Formula	Symmetry	Functional	Result
Nb4B2SnTe	No. 187	MACE-MPA-0 (machine-learned potential)	volume of the conventional unit cell 130.9 Å³; number of formula units Z 1
Al4PAs2Sb	No. 25	PBEsol	unit cell volume 189.6 Å³; number of formula units Z 1
TlAu7O4	C2/m	r²SCAN	unit cell volume (24 atoms) 456.1 Å³
GaSBr	No. 31	r2SCAN+D3(BJ)	unit cell volume (Z = 2) 153.3 Å³; volume per atom 25.54 Å³